1. Ga3Mg5Sr2 [No. 38]: r²SCAN cell volume V (20 atoms) 508.6 Å³
2. ThOS [P4/nmm]: r²SCAN cell volume V (6 atoms) 107.2 Å³
3. Be3Hg3S4Se2 [P3m1]: B3PW91 cell volume V (Z = 1) 250.5 Å³
4. CsPdO6Br [P312]: vdW-DF-cx cell volume V (Z = 1) 147.2 Å³, volume per atom 16.35 Å³